| Compound | Space group | Theory | Result |
|---|---|---|---|
| CaSi2O2(OH)6 | P1 | r²SCAN+rVV10 | volume of the conventional unit cell 155.9 Å³; number of atoms in the cell 17 |
| GaAl3P3Sb | Amm2 | MACE-MPA-0 (machine-learned potential) | conventional cell volume (16 atoms) 362.2 Å³ |
| Ru2FeTa | Fm-3m | PET-OMat-S (machine-learned potential) | unit cell volume 235.5 Å³; number of formula units Z 4; volume per atom 14.72 Å³ |
| gold iodide AuI | Cmcm | rev-vdW-DF2 | unit cell volume 249.8 Å³; number of atoms in the cell 8 |